Computed values

Within r2SCAN, Ce2TaC2 (space group Immm) (remark: the magnetic order is undecided) is found to have a magnetic moment of 1.02 μB per formula unit. Within r2SCAN+U, K₂NaNpO₄ (space group #10) is found to have a total magnetization of 2.0 μB per formula unit. Within rSCAN, CuAu-I-type MnPt is found to have a magnetic moment of 0.00 μB/formula unit. CdBeS₂ (space group #33) was studied in HSE06, where its total spin moment per formula unit equals 0.00 μB. CaPbF₆ (space group #148) was studied in r2SCAN, where its M_tot per f.u. equals 0.00 μB. CdFe₂Al₂O₇ (space group #15) was studied in PBE+U, where its total magnetic moment equals 0.00 μB/formula unit. Ni₅V₂O₁₀F₂ (space group #2) was studied in r2SCAN+rVV10, where its magnetic moment per formula unit equals 0.00 μB. Within r2SCAN, NbCuGe (space group #129) is found to have a net moment per formula unit of 0.00 μB. Within r2SCAN, Y₂Ag₅F₁₂ (space group #12) is found to have a M_tot per f.u. of 0.00 μB. Within r2SCAN, Lu2Mn3NiGe4 (space group C222) (remark: another spin order may be lower) is found to have a total magnetization of 10.85 μB per formula unit. Within r2SCAN, Mn2AlGa2 (space group Cmmm) (remark: another spin order may be lower) is found to have a net magnetic moment of 6.46 μB/formula unit. Within MS2, Pb₂ZrRuO₆ (space group #38) (remark: another spin order may be lower) is found to have a magnetic moment of 2.01 μB per formula unit.